Simulation summary

formula  symmetry  case  functional  remark  result
tetragonal Al<sub>3</sub>Pt<sub>2</sub>Ir  P4/mmm, tetragonal  -  r²SCAN  -  ρλ figure of merit along the worst transport axis 14.5 ×10⁻¹⁶ Ω m²
monoclinic Zn<sub>2</sub>AuAg<sub>3</sub>Mg<sub>2</sub>Ca<sub>2</sub>  C2, monoclinic  -  PBEsol  -  DOS near E<sub>F</sub> (about ±0.4 eV) 0.457 states/eV per atom; ω<sub>max</sub>(Γ) of the simulation cell 249.2 1/cm; formation energy referenced to the I-4m2 phases of CaMgAu<sub>2</sub>Zn and CaMgAg<sub>2</sub>Zn -1.935 meV/atom
O1-TiLiS<sub>2</sub>  -  -  r²SCAN  -  EFG asymmetry (S) 0.00; modulus of the sulfur nuclear quadrupole coupling e²Qq/h 0.570 MHz; highest S NQR frequency 0.285 MHz
HfZr2Fe3  P4/mmm  -  r²SCAN  -  total magnetic moment per atom 0.00 μ_B/atom
orthorhombic AuYBaSe<sub>3</sub>  Cmcm, orthorhombic  -  r2SCAN + spin-orbit coupling  -  undoped electrical conductivity over relaxation time at 900 K 0.00058 ×10¹⁸ per Ω m s
Co2Ir3Al4  Pmmm  spins 120° spiral  AM05  -  maximum local spin moment 1.739 μ_B
junction between Al<sub>0.125</sub>Ga<sub>0.875</sub>As<sub>0.8125</sub>P<sub>0.1875</sub> and In<sub>0.25</sub>Al<sub>0.75</sub>As, pseudomorphic on GaAs(001)  -  -  HSE06 + spin-orbit coupling  -  CBO (In<sub>0.25</sub>Al<sub>0.75</sub>As − Al<sub>0.125</sub>Ga<sub>0.875</sub>As<sub>0.8125</sub>P<sub>0.1875</sub>) 0.008 eV; VBO (Al<sub>0.125</sub>Ga<sub>0.875</sub>As<sub>0.8125</sub>P<sub>0.1875</sub> − In<sub>0.25</sub>Al<sub>0.75</sub>As) 0.186 eV; calculated energy gap of Al<sub>0.125</sub>Ga<sub>0.875</sub>As<sub>0.8125</sub>P<sub>0.1875</sub> 1.596 eV; calculated energy gap of In<sub>0.25</sub>Al<sub>0.75</sub>As 1.791 eV
wurtzite AlN  P63mc  Ca on Al's site next to a vacancy of Al  HSE06  the host may rearrange around Ca_Al–v_Al(0); Ca_Al–v_Al can rearrange into a lower defect; v_Al can rearrange into a lower defect  binding energy E<sub>b</sub> for (Ca<sub>Al</sub>-V<sub>Al</sub>)<sup>0</sup> from Ca<sub>Al</sub><sup>0</sup> + V<sub>Al</sub><sup>0</sup> (energy released on pairing) 1.47 eV
rhombohedral MnZnLi<sub>2</sub>Cl<sub>6</sub>  R3, rhombohedral  -  r2SCAN+U shifted to the HSE06 gap  -  RI (long-wavelength limit) 1.82; high-frequency relative permittivity 3.30; refractive index n (λ = 589 nm) 1.85; long-wavelength birefringence 0.001; Δn at 589 nm 0.002; Abbe number 39
monoclinic La<sub>3</sub>NSe<sub>3</sub>  C2/m, monoclinic  -  HSE06  -  calculated VBM–CBM gap 2.23 eV
Hf2TaTe6  C2/m  -  HISS  -  DOS near E<sub>F</sub> (about ±0.4 eV) 0.325 states/eV per atom
CuNiV4O12  C2  -  r2SCAN+U  -  mean onsite force constant of the copper atoms 155 N/m; mean onsite force constant of the nickel atoms 180 N/m; mean onsite force constant of the vanadium atoms 742 N/m; mean onsite force constant of the oxygen atoms 253 N/m